Computed values

crystal & symmetry & functional & remark & result \\
\hline
ZrTaGeTeO$_{x}$ glass (Zr:Ta:Ge:Te = 36:30:22:12) & - & r2SCAN+rVV10 & a learned potential made the glass & electronic dielectric constant 4.09; static relative permittivity 16.8 \\
C9H6FNO2 & P21/c & r2SCAN+rVV10 & - & formation energy per atom -0.36 eV/atom \\